We ran PET-OMat-S (machine-learned potential) on Hg4SeS3 (P-43m) and found that its energy of mixing from HgSe and HgS in the F-43m structure is 3.731 meV/atom.